Calculated properties

We ran r²SCAN on the scandium silicide Sc5Si4 in #62 (elements: metals) (remark: another defect is cheaper) and found that its formation energy E_f of the most favorable swap defect between two different elements is 3.83 eV.
When the silver tantalum selenide Ag3TaSe4 in #215 (elements: metals) is calculated with r²SCAN+rVV10, the formation energy E_f of the most favorable swap defect between two different elements is 2.81 eV.